1. A15 AuTa3, +1% biaxial strain in (001), no Poisson relaxation: r²SCAN (remark: without LO-TO splitting) top optical phonon 222 cm⁻¹
2. SrGeTeO6 (P312), Li on Sr's site, in the growth that favours it most: r²SCAN with HSE06 band edges (remark: further charges may be stable) formation energy with Fermi level in mid gap 1.68 eV